Task: estimate the r2SCAN meta-GGA result for orthorhombic Co4 O13 Sr6 (No. 65).
Answer: total magnetic moment 0.00 μB/formula unit

Q: What does r2SCAN+rVV10 give for monoclinic Ag1 Ba4 F4 Na3 Se1 Te3 (No. 8)?
A: The total magnetic moment is 0.00 μB/formula unit.

Task: estimate the r2SCAN+rVV10 result for monoclinic Cl2 Cs4 O1 (No. 12).
Answer: total magnetic moment 0.00 μB/formula unit

Q: What does r2SCAN meta-GGA give for orthorhombic Ag1 La1 O3 (No. 57)?
A: The total magnetic moment is 0.00 μB/formula unit.

Q: What does r2SCAN+rVV10 give for Ca16Bi12Sc15NbS20 (R3m) (remark: the magnetic order is undecided)?
A: The total magnetic moment is 2.15 μB/formula unit.

Q: What does r2SCAN meta-GGA give for Rb2Ba(CO3)2 (R-3m)?
A: The total magnetic moment is 0.00 μB/formula unit.

Q: What does r2SCAN meta-GGA give for tetragonal Ho5 Li3 S8 (No. 139) (remark: 4f moments left out)?
A: The total magnetic moment is 0.00 μB/formula unit.

Task: estimate the r2SCAN+rVV10 result for monoclinic Cd3 Se2 Te1 (No. 9).
Answer: total magnetic moment 0.00 μB/formula unit

Task: estimate the DFT-LDA result for Mn3PtN (R-3m).
Answer: total magnetic moment 0.00 μB/formula unit

Q: What does r2SCAN+rVV10 give for Tl3In5Se8 (P422)?
A: The total magnetic moment is 0.00 μB/formula unit.

Q: What does r2SCAN meta-GGA give for rhombohedral O1 Ti1 (No. 148)?
A: The total magnetic moment is 0.33 μB/formula unit.

Task: estimate the r2SCAN+rVV10 result for full-Heusler Fe2NbGa (No. 225).
Answer: total magnetic moment 0.00 μB/formula unit

Q: What does r2SCAN+rVV10 give for rhombohedral Al2 Ca1 Se4 (No. 166)?
A: The total magnetic moment is 0.00 μB/formula unit.

Task: estimate the r2SCAN+rVV10 result for monoclinic Cs4 S3 Te3 (No. 11).
Answer: total magnetic moment 0.00 μB/formula unit

Q: What does r2SCAN meta-GGA give for orthorhombic Ga2 Ge1 Ni3 (No. 51)?
A: The total magnetic moment is 0.00 μB/formula unit.

Q: What does r2SCAN meta-GGA give for orthorhombic Cu1 K1 Se2 (No. 47)?
A: The total magnetic moment is 0.00 μB/formula unit.